## hexagonal Zn2MgLa (space group P6_3/mmc)
DFT-r2SCAN results
unscreened plasma energy of free electrons: 3.31 eV
least unscreened plasma energy over polarisations: 2.49 eV
lowest plasmon: 12.18 eV
plasmonic quality −ε1/ε2 at 633 nm: 0.26
sunlight absorbed by an opaque piece: 39 %
daylight through a 10 nm film: 20 %